First-principles data

compound	space group	case	functional	remark	E_surf [J m⁻²]
GaCu4Pt(10-10) surface	P-3m1	7.2 Å thick layer	AM05	doubtful: it includes the strain energy of another functional's geometry	1.53